Computed values

| Compound | Theory | Change in DFT band gap on transformation to the ZrBeSi-type structure [eV] | Relative volume change on going to the ZrBeSi-type phase [%] |
|---|---|---|---|
| C1b MnCoSb | the relaxation of a second structure type (r2SCAN) | 0.00 | -6.8 |